DFT results

Formula; Space group; System; experiment; Functional; Remark; Result
AlBN2; #156; uniaxially strained by -0.75% along [1-100]; -; PBE+D4; -; "hole eff. mass (directional harmonic avg.) 0.828 m₀; strain energy per atom 0.514 meV per atom; uniaxial normal stress (compression negative) -2.703 GPa"
rock-salt CaS; Fm-3m; +1.5% biaxial strain in the (001) plane; -; r²SCAN; -; hole eff. mass (directional harmonic avg.) 0.533 m₀
CsInS2; #122; -; -; LDA; -; hole eff. mass (directional harmonic avg.) 0.958 m₀
tetragonal PbTiO3; -; under 15 GPa pressure; -; LDA; doubtful; hole eff. mass (directional harmonic avg.) 0.376 m₀
K3BrO; Pm-3m; on the lattice of K3AuO; -; PBE; -; hole eff. mass (directional harmonic avg.) 1.293 m₀
NaLiAs2F12; R-3m; -; -; r²SCAN; doubtful; hole eff. mass (directional harmonic avg.) 4.986 m₀
calcite CaCO3; -; under 5 GPa pressure; -; PBEsol; -; hole eff. mass (directional harmonic avg.) 2.329 m₀
α-CaF2; -; -; -; PBE; -; hole eff. mass (directional harmonic avg.) 2.012 m₀
Sc2Cd3SnO8; Cm; +3% uniaxial strain along [001], other dimensions held; -; PBEsol; -; "hole eff. mass (directional harmonic avg.) 4.224 m₀; strain energy per atom 6.345 meV per atom; uniaxial normal stress (compression negative) 5.138 GPa"
Mg2AlTaO6; #225; -; -; PBE; doubtful; hole eff. mass (directional harmonic avg.) 1.431 m₀
β-SiC; -; under 20 GPa pressure; SiC (3C, F-43m) at ambient pressure: hole mass 0.45 m_e; PW91; -; hole eff. mass (directional harmonic avg.) 0.530 m₀
Sb2Se3; -; isolated sheet; -; r²SCAN; -; hole eff. mass (directional harmonic avg.) 0.570 m₀
rock salt BaTe; -; -; -; mBJ; -; hole eff. mass (directional harmonic avg.) 0.478 m₀
rock salt PbSe; #225; -; hole mass 0.34 m_e (halite); PBE; -; hole eff. mass (directional harmonic avg.) 0.110 m₀
HfGe2SiO8; #6; keeping the HfTi2SiO8 lattice; -; r²SCAN; -; hole eff. mass (directional harmonic avg.) 1.623 m₀
zinc-blende ZnS; F-43m; +1.6% biaxial strain in the (001) plane, other dimensions held; unstrained ZnS (zincblende, F-43m): hole mass 0.59 m_e (300 K); revPBE+D3(BJ); -; hole eff. mass (directional harmonic avg.) 0.371 m₀